DFT results

tetragonal PbHgSSe [P4/mmm] by PET-OMat-S (machine-learned potential) → unit-cell volume 104.2 Å³, number of formula units Z 1
orthorhombic CaPb₂O₃ [Pnma] by r2SCAN+rVV10 → unit-cell volume 451.4 Å³, number of atoms in the cell 24, volume per atom 18.81 Å³
tetragonal AgPN₂ [I4̄2d] by DFT (r2SCAN) → unit-cell volume 176.5 Å³, number of formula units Z 4
MgHfTiO5 [C2/m] by SevenNet-l3i5+D3(BJ) (machine-learned potential) → unit-cell volume 395.3 Å³, number of formula units Z 4
trigonal Ti₃Nb₃Al₂C₄ [P3m1] by DFT-PBE → unit-cell volume 156.6 Å³, number of formula units Z 1
rhombohedral AuBiAsI [R3m] by PBE+D3(BJ) → unit-cell volume (hexagonal axes, 12 atoms) 402.2 Å³
CdMg6S7 [R3m] by r2SCAN+rVV10 → unit-cell volume (hexagonal axes, Z = 3) 960.5 Å³
orthorhombic Au₃Ag₃Sn₂ [Pmm2] by SevenNet-0 (machine-learned potential) → unit-cell volume (8 atoms) 161.3 Å³
tetragonal Li₂GaBS₄ [I4̄] by DFT-PBEsol → unit-cell volume (Z = 2) 274.2 Å³
rhombohedral sodium hexachlorohafnate [R3̄] by HSE06+D3 → unit-cell volume (hexagonal axes) 668.2 Å³, number of formula units Z 3, volume per atom 24.75 Å³
rhombohedral In₂Al₃As₄Sb [R3m] by PET-MAD-S 1.6 (machine-learned potential) → unit-cell volume (hexagonal axes) 789.6 Å³, number of atoms in the cell 30
FrTl2NbS4 [I-42m] by DFT (r2SCAN) → unit-cell volume 521.6 Å³, number of atoms in the cell 16